Within HLE17, LaAgOSe [P4/nmm] is found to have a hole effective mass (harmonic mean over directions) of 0.604 m₀.
XeCl4 [I4/m] (at 4 GPa) was studied in r²SCAN+D3(BJ), where its hole effective mass (harmonic mean over directions) equals 1.238 m₀, its second-order elastic constant C11 equals 54.55 GPa, its second-order elastic constant C12 equals 14.62 GPa, its second-order elastic constant C13 equals 6.86 GPa and its second-order elastic constant C33 equals 55.35 GPa.
Within TASK, KCsO [P4/nmm, No. 129] (remark: doubtful) is found to have a hole effective mass (harmonic mean over directions) of 7.346 m₀.
Within WC, KAsSn2O6 [Amm2, No. 38] (at a pressure of 6 GPa) is found to have a hole effective mass (harmonic mean over directions) of 1.614 m₀.
Within rev-vdW-DF2, Ge2SSe [Pmn21] (+1.6% biaxial strain in the (010) plane) is found to have a hole effective mass (harmonic mean over directions) of 0.397 m₀, an E_strained − E_unstrained of 3.017 meV per atom and a mean in-plane normal stress in the tension-positive convention of 1.417 GPa.
Within HISS, KZrSe2F [P21/m] (remark: doubtful) is found to have a hole effective mass (harmonic mean over directions) of 0.440 m₀.
Within r²SCAN+D4, KNaSe [P4/nmm, No. 129] (remark: doubtful) is found to have a hole effective mass (harmonic mean over directions) of 1.404 m₀.
LaH2Br [R-3m] (+2.25% shear strain between [11-20] and [0001]) was studied in vdW-DF, where its hole effective mass (harmonic mean over directions) equals 0.630 m₀.
Within GAM, NaSr2InI6 [R3, No. 146] is found to have a hole effective mass (harmonic mean over directions) of 4.674 m₀.
Within GGA-PBEsol, Sr2Ca2AsBiO [I4mm, No. 107] (remark: doubtful) is found to have a hole effective mass (harmonic mean over directions) of 0.258 m₀.
Y6UO12 [R-3, No. 148] was studied in GGA-PBEsol (remark: doubtful), where its hole effective mass (harmonic mean over directions) equals 2.260 m₀.
Within r²SCAN, PbHg2MgTeS3 [P1, No. 1] (remark: doubtful) is found to have a hole effective mass (harmonic mean over directions) of 1.175 m₀.
KAlSe2 [I4/mcm, No. 140] (biaxially strained by +2.4% in the (001) plane, cell otherwise fixed) was studied in GGA-PBEsol (remark: doubtful), where its hole effective mass (harmonic mean over directions) equals 1.228 m₀.
Within r²SCAN+D3(BJ)-ATM+SOC, CsKRb2Mg4P4 [I4mm, No. 107] is found to have a hole effective mass (harmonic mean over directions) of 0.834 m₀.
Sc2Se2Te [Immm, No. 71] (+0.5% biaxial strain parallel to (001)) was studied in r²SCAN, where its hole effective mass (harmonic mean over directions) equals 0.260 m₀, its E_strained − E_unstrained equals 0.509 meV per atom and its mean in-plane normal stress in the tension-positive convention equals 0.604 GPa.
Ba6SnS8 [Fm-3m] was studied in SCAN, where its hole effective mass (harmonic mean over directions) equals 0.870 m₀.
WMoSSe3 [Pm] (+1.6% uniaxial strain along [010], other dimensions held) was studied in mBJ, where its hole effective mass (harmonic mean over directions) equals 0.899 m₀.
Within r²SCAN, BeAg2TiSe4 [I-42m] is found to have a hole effective mass (harmonic mean over directions) of 1.817 m₀.
NiPtF6 [R-3, No. 148] was studied in HISS (remark: doubtful), where its hole effective mass (harmonic mean over directions) equals 3.906 m₀.
BeAgAuSiS4 [I-4, No. 82] was studied in EV93, where its hole effective mass (harmonic mean over directions) equals 1.141 m₀.
Within HLE17, Ga2Al3AsSb4 [Cm] (-1% uniaxial strain along [010]) is found to have a hole effective mass (harmonic mean over directions) of 0.135 m₀.
Within rev-vdW-DF2, LiScNiSi [F-43m, No. 216] is found to have a hole effective mass (harmonic mean over directions) of 0.417 m₀.
Within r²SCAN, K2TlBr3 [Immm] (remark: doubtful) is found to have a hole effective mass (harmonic mean over directions) of 0.946 m₀.
Rb2PbHfSe4 [P1, No. 1] was studied in r²SCAN (remark: doubtful), where its hole effective mass (harmonic mean over directions) equals 0.820 m₀.
Within rMGGAC, P4SO6 [P2_1/c, No. 14] (at a pressure of 3 GPa) is found to have a hole effective mass (harmonic mean over directions) of 0.724 m₀.
Within r²SCAN, Ba3SrNb2O9 [P-3m1] (remark: doubtful) is found to have a hole effective mass (harmonic mean over directions) of 1.844 m₀.
Within GGA-PBEsol, Mg2CuGaSe4 [I-42m, No. 121] is found to have a hole effective mass (harmonic mean over directions) of 0.423 m₀, a polycrystalline shear modulus in the Voigt-Reuss-Hill approximation of 19.79 GPa, a polycrystalline Young's modulus (Hill) of 53.25 GPa, a second-order elastic constant C11 of 72.10 GPa and a second-order elastic constant C12 of 50.07 GPa.
delafossite AgInO2 [R-3m, No. 166] (+1.2% shear, axes [11-20] and [0001]) was studied in GGA-PBEsol (remark: doubtful: the gap is so narrow that the bands may be inverted), where its hole effective mass (harmonic mean over directions) equals 1.109 m₀.
Within rVV10, C8H6N2O2S4 [P-1, No. 2] is found to have a hole effective mass (harmonic mean over directions) of 0.745 m₀.
Within PBEsol+D3(BJ), Li2Ga2Se3Te [C2] is found to have a hole effective mass (harmonic mean over directions) of 0.392 m₀, a polycrystalline shear modulus in the Voigt-Reuss-Hill approximation of 15.22 GPa, a polycrystalline Young's modulus (Hill) of 40.60 GPa, a Voigt-Reuss-Hill Poisson ratio ν_VRH of 0.334 and a polycrystalline longitudinal sound velocity of 3.663 km s⁻¹.
Within r²SCAN+D3(BJ), Hf4SnS7Se3 [P3m1, No. 156] is found to have a hole effective mass (harmonic mean over directions) of 0.337 m₀.
NaAuF6 [R-3, No. 148] was studied in r²SCAN, where its hole effective mass (harmonic mean over directions) equals 3.792 m₀.